Computed values

Within DFT (PBEsol), CuIr (P6̄m2, hexagonal) is found to have a directionally averaged resistivity–mean free path product of 6.360 10⁻¹⁶ Ω m², a product of resistivity and electron mean free path in the ab plane of 5.897 10⁻¹⁶ Ω m², a ρ0λ along c of 7.543 10⁻¹⁶ Ω m², a νH of 0.339, a longitudinal wave speed cL in a polycrystal of 4.921 km s⁻¹ and a transverse elastic wave velocity in the polycrystal of 2.429 km s⁻¹.
Within hybrid DFT (HSE06), glaserite-type V₂YRb₃O₈ is found to have a computed min. direct gap of 5.10 eV.